{"formula": "TlFr4IBr4", "sg": "Cmcm", "xc": "r2SCAN+rVV10", "unit cell volume (Z = 4) [Å³]": 1621}
{"formula": "Pt2Zr2GeSi", "sg": "R3m", "xc": "PET-OMat-S+D3(BJ) (machine-learned potential)", "unit cell volume (hexagonal axes) [Å³]": 341.5, "number of formula units Z": 3}
{"formula": "Sc5CS4", "sg": "C2/m", "xc": "r2SCAN", "unit cell volume [Å³]": 336.0, "number of atoms in the cell": 20, "volume per atom [Å³]": 16.80}
{"formula": "RhCeAsN", "sg": "P4/nmm", "xc": "r2SCAN", "unit cell volume [Å³]": 137.4, "number of atoms in the cell": 8}
{"formula": "SnMnTl4F12", "sg": "R-3m", "xc": "PBEsol", "unit cell volume (hexagonal axes) [Å³]": 929.5, "number of formula units Z": 3}
{"formula": "Ga3CuLa", "sg": "Fmm2", "xc": "SG4", "unit cell volume (20 atoms) [Å³]": 371.6, "volume per atom [Å³]": 18.58}
{"formula": "Sn", "sg": "Fm-3m", "xc": "r2SCAN", "unit cell volume [Å³]": 109.2, "number of atoms in the cell": 4}
{"formula": "NiAlIn", "sg": "F-43m", "xc": "BLYP", "unit cell volume (Z = 4) [Å³]": 222.9}
{"formula": "Ir5Ta", "sg": "C2/m", "xc": "SOGGA", "unit cell volume (Z = 2) [Å³]": 172.9}
{"formula": "ZnSn2Te3", "sg": "P-3m1", "xc": "PET-OMAD-S (machine-learned potential)", "unit cell volume (6 atoms) [Å³]": 167.1}
{"formula": "Ti4C2Ge", "sg": "R3m", "xc": "rev-vdW-DF2", "unit cell volume (hexagonal axes, 21 atoms) [Å³]": 310.2, "volume per atom [Å³]": 14.77}
{"formula": "MgC2", "sg": "P4_2/mnm", "xc": "r2SCAN", "unit cell volume [Å³]": 76.45, "number of atoms in the cell": 6}
{"formula": "Cu3SF", "sg": "P31c", "xc": "HSE06+D3", "unit cell volume [Å³]": 140.6, "number of formula units Z": 2}
{"formula": "Zr3Ba3O6N2", "sg": "C2/m", "xc": "r2SCAN", "unit cell volume (56 atoms) [Å³]": 875.8}
{"formula": "PtWS3Se", "sg": "P3m1", "xc": "rVV10", "unit cell volume [Å³]": 119.8, "number of atoms in the cell": 6}
{"formula": "LaPdIn2", "sg": "Fm-3m", "xc": "LDA", "unit cell volume [Å³]": 349.7, "number of atoms in the cell": 16}
{"formula": "ZrAl2SrO6", "sg": "Imm2", "xc": "rigid-ion Morse (force field)", "unit cell volume (Z = 2) [Å³]": 210.3}
{"formula": "YCo2B2", "sg": "I4/mmm", "xc": "PBE", "unit cell volume (Z = 2) [Å³]": 118.6}
{"formula": "NiCoAs2", "sg": "Pnnm", "xc": "r2SCAN", "unit cell volume [Å³]": 110.3, "number of formula units Z": 2}
{"formula": "PdPt2Ge", "sg": "C2/m", "xc": "r2SCAN", "unit cell volume [Å³]": 243.5, "number of atoms in the cell": 16}
{"formula": "Nb2TaK3O9", "sg": "Cm", "xc": "PBEsol", "unit cell volume [Å³]": 383.2, "number of formula units Z": 2}
{"formula": "Zr2HfSiO8", "sg": "P-4m2", "xc": "SevenNet-0 (machine-learned potential)", "unit cell volume [Å³]": 130.7, "number of atoms in the cell": 12}
{"formula": "Zr2NS", "sg": "P63/mmc", "xc": "r2SCAN", "unit cell volume [Å³]": 119.9, "number of formula units Z": 2, "volume per atom [Å³]": 14.99}
{"formula": "Au2KCs", "sg": "Fm-3m", "xc": "r2SCAN", "unit cell volume (16 atoms) [Å³]": 562.4}